According to DFT-r2SCAN, the (110) facet of MoSi2-type CuZr2 (terminated by CuZr2 over CuZr2) has a displacement of surface copper atoms away from the middle of the slab of -0.17 Å and a displacement of surface zirconium atoms away from the middle of the slab of -0.07 Å.

At the r2SCAN shifted to the HSE06 gap + SOC level, H5O8P2Tl (C2/c) shows a n∞ of 1.62, an ε∞ of 2.62, an optical constant n at 589 nm of 1.64, a Δn(λ → ∞) of 0.046, a birefringence at 589 nm of 0.047 and an Abbe no. of 51.

At the r2SCAN+rVV10 level, GeSbSe (Pnna) (at 600 K) shows a phonon frequency at which cumulative κ_lat reaches 50% of the total of 22 cm⁻¹ and a phonon frequency at which cumulative κ_lat reaches 90% of the total of 89 cm⁻¹.

According to r2SCAN with HSE06 band edges, a vacant tellurium site in F2Sr2Te (I4/mmm) (in the growth that favours it most) (remark: further charges may be stable) has a defect formation energy E^f for a mid-gap Fermi level of -0.20 eV.

At the DFT-r2SCAN level, La2N4W (Fddd) shows a mean atomic volume of 17.1 Å3/atom.

According to r2SCAN+rVV10, CsAuGa2S4 (P2/m) has a density ρ of 4.19 g/cm^3, a decomposition energy (negative if stable) of 69 meV/atom and a cohesive energy Ec of 3.72 eV per atom.

According to r2SCAN+rVV10, Mg2Te3 (C2/c) (at 300 K) has a median group velocity of heat-carrying phonons along the direction of lowest thermal conductivity of 0.94 km/s and a τ_median of heat carriers along the axis of smallest κ of 5.9 ps.

At the DFT-r2SCAN level, CaAg2AlF8 (P2/m) shows a me* of 29.00 m_0.

According to Hartree-Fock, K4AuCuAs2 (C2/m) has a calculated widest DOS gap near the Fermi level EF of 7.178 eV and a calculated energy gap between occupied and unoccupied states of 7.178 eV.

At the DFT-HSE06 level, Cl6KNaTh (P-31c) shows a calculated band gap of 6.76 eV.

According to r2SCAN+U, CaNiPd3O8 (R-3m) has a conduction-band density-of-states effective mass of 5.6 m_0, a 300 K effective density of conduction-band states NC of 3.3e+20 per cm³, a CB1–CB2 separation within the CBM spin channel of 0.00 eV, a mh* of 4.8 m_0, a hole density-of-states effective mass of 6.5 m_0 and a valence-band effective DOS at 300 K of 4.2e+20 per cm³.

At the r2SCAN+rVV10 with HSE06 band edges level, nitrogen-site silicon in C11H10Cu2I2N2S (P-1) (site 2i at 0.13 0.42 0.38, in equilibrium with the phases into which the crystal would decompose) shows an E_f(q = -1, EF = E_VBM) of 4.53 eV.

At the DFT-r2SCAN level, B3Na3O9Sc2 (R-3c) shows a first-neighbor distance r(B–O) of 1.37 Å, a first-neighbor distance r(Sc–O) of 2.01 Å and a first-neighbor distance r(Na–O) of 2.43 Å.

At the DFT-r2SCAN level, TiNiPdPt (I-4m2) shows a saturation magnetisation μ_0M_s of 0.045 T and a degree of spin polarisation at the Fermi energy of -37 %.

At the r2SCAN+U level, Cs2MnO7P2 (Pnma) shows a B0 of 34 GPa.

According to r2SCAN+rVV10, CuHg2AlSe4 (I-4) (remark: without LO-TO splitting) has a highest Γ-point phonon frequency of 357 cm⁻¹.

At the DFT-PBEsol level, CuH (P63mc) shows an orientation-averaged shear modulus G of 35.0 GPa, a Young's modulus (isotropic average) of 96.3 GPa, a Poisson's ratio (polycrystalline average) of 0.375, an elastic modulus C11 of 173 GPa, an elastic modulus C12 of 106 GPa and an elastic modulus C13 of 106 GPa.

At the DFT-r2SCAN level, Ag7Mg (Fm-3m) shows a mean atoms-in-molecules (AIM) basin volume for Mg of 6.3 Å3 and a mean atoms-in-molecules (AIM) basin volume for Ag of 19.0 Å3.

At the r2SCAN+U level, Mg2NiO3 (P-3m1) shows a magnetic Curie temperature of 18 K, a MFA critical temperature Tc of 52 K, a Curie–Weiss temperature of 52 K and an energy span of the magnon dispersion of 21 meV.

According to DFT-r2SCAN, TiCu2Zn (Fm-3m) has an electronic density of states at the Fermi level N(EF) of 0.39 per eV per atom.

At the DFT-HSE06 level, boron-site silicon in Ag2AlBSe4 (I-4) shows a (1-/1+) level relative to the valence band maximum of 2.01 eV and a (1-/1+) level's depth below the conduction band minimum of 0.35 eV.

According to DFT-r2SCAN, Al3Ba2Si (Pmm2) has an elastic stiffness C44 of 29.8 GPa, an elastic stiffness C55 of 41.2 GPa and an elastic stiffness C66 of 30.4 GPa.

At the DFT-r2SCAN level, SrCuAtO6 (P312) shows a conduction-band density-of-states effective mass of 12 m_0, a 300 K effective density of conduction-band states NC of 9.8e+20 per cm³, a CB1–CB2 separation within the CBM spin channel of 0.04 eV, a mh* of 13 m_0, a hole density-of-states effective mass of 17 m_0 and a valence-band effective DOS at 300 K of 1.7e+21 per cm³.

According to r2SCAN+rVV10, CaCs2PaS4 (P2/m) has an energy above hull (E_hull) of 0.0 meV/atom, a cohesive energy Ec of 4.82 eV per atom, a density ρ of 4.61 g/cm^3 and a ΔEf with SOC of -1.948 eV per atom.